Th(111) (Fm-3m) covered by Hf(0001) (P6<sub>3</sub>/mmc) / r²SCAN+rVV10 / work of separation W<sub>sep</sub>: 2.95 J/m² / minimum distance across the interface d<sub>min</sub>: 3.03 Å / contact potential difference V<sub>CPD</sub>: 1.09 eV
RuAl<sub>2</sub>(111) (Fddd) covered by BeSe(110) (F-43m) / r²SCAN+rVV10 / work of separation W<sub>sep</sub>: 0.60 J/m² / minimum distance across the interface d<sub>min</sub>: 2.30 Å / interface dipole barrier: 0.38 eV
PbI<sub>2</sub>(0001) (P6<sub>3</sub>mc) [4H polytype] covered by TiAl<sub>3</sub>(001) (I4/mmm) / r²SCAN+rVV10 (remark: this method failed a lab check: work of separation) / work of separation W<sub>sep</sub>: 0.61 J/m²
B<sub>6</sub>As(10-11) (R-3m) covered by KI(110) (Fm-3m) / r²SCAN+rVV10 / work of separation W<sub>sep</sub>: 0.55 J/m² / minimum distance across the interface d<sub>min</sub>: 2.29 Å / interface dipole barrier: -1.85 eV
NdSF(001) (P4/nmm) covered by WSe<sub>2</sub>(0001) (P6<sub>3</sub>/mmc) / r²SCAN+rVV10 / work of separation W<sub>sep</sub>: 0.302 J/m² / minimum distance across the interface d<sub>min</sub>: 3.64 Å / interface dipole barrier: -0.0349 eV
TaRu(101) (P4/mmm) covered by NbRu(101) (P4/mmm) / r²SCAN+rVV10 / work of separation W<sub>sep</sub>: 5.42 J/m² / minimum distance across the interface d<sub>min</sub>: 2.59 Å / contact potential difference V<sub>CPD</sub>: -0.176 eV
CdSe(0001)A (P6<sub>3</sub>mc) covered by Sb<sub>2</sub>Te<sub>3</sub>(0001) (R-3m) / r²SCAN+rVV10 / work of separation W<sub>sep</sub>: 0.36 J/m² / minimum distance across the interface d<sub>min</sub>: 3.19 Å / interface dipole barrier: -0.47 eV
Pm-3m RuAl(100) on F-43m ScPdSb(100) / r²SCAN+rVV10 (remark: this method failed a lab check: work of separation) / work of separation W<sub>sep</sub>: 3.31 J/m²
P-3m1 Ge2Sb2Te5(0001) on P-3m1 SnS2(0001) / r²SCAN+rVV10 / work of separation W<sub>sep</sub>: 0.239 J/m² / minimum distance across the interface d<sub>min</sub>: 3.57 Å / interface dipole barrier: -0.590 eV
Ba<sub>2</sub>HfS<sub>4</sub>(001) (I4/mmm) covered by Pr<sub>2</sub>O<sub>2</sub>S(0001) (P-3m1) / r²SCAN+rVV10 / work of separation W<sub>sep</sub>: 0.70 J/m² / minimum distance across the interface d<sub>min</sub>: 2.57 Å / interface dipole barrier: 0.21 eV
K<sub>2</sub>HgO<sub>2</sub>(001) (I4/mmm) covered by Bi<sub>2</sub>SiO<sub>5</sub>(100) (Cmc2<sub>1</sub>) / r²SCAN+rVV10 / work of separation W<sub>sep</sub>: 0.46 J/m² / minimum distance across the interface d<sub>min</sub>: 2.64 Å
Fm-3m HfN(100) on Pm-3m ZrRu(100) / r²SCAN+rVV10 / work of separation W<sub>sep</sub>: 5.29 J/m² / minimum distance across the interface d<sub>min</sub>: 2.10 Å / contact potential difference V<sub>CPD</sub>: -1.88 eV
TbHg(110) (Pm-3m) covered by Ti(10-11) (P6<sub>3</sub>/mmc) / r²SCAN+rVV10 / work of separation W<sub>sep</sub>: 2.88 J/m² / minimum distance across the interface d<sub>min</sub>: 2.77 Å / contact potential difference V<sub>CPD</sub>: 0.31 eV
Cu<sub>3</sub>Au(110) (Pm-3m) covered by YH<sub>2</sub>(110) (Fm-3m) / r²SCAN+rVV10 / work of separation W<sub>sep</sub>: 2.56 J/m² / minimum distance across the interface d<sub>min</sub>: 1.71 Å / contact potential difference V<sub>CPD</sub>: -2.69 eV
CaGa<sub>2</sub>As<sub>2</sub>(10-14) (R-3m) covered by Bi<sub>2</sub>OS<sub>2</sub>(001) (P4/nmm) / r²SCAN+rVV10 / work of separation W<sub>sep</sub>: 0.707 J/m² / minimum distance across the interface d<sub>min</sub>: 2.57 Å / interface dipole barrier: 0.684 eV
R-3c Al2O3(0001) on R-3c Ga2O3(0001) / r²SCAN+rVV10 / work of separation W<sub>sep</sub>: 3.02 J/m² / minimum distance across the interface d<sub>min</sub>: 2.01 Å / interface dipole barrier: 0.346 eV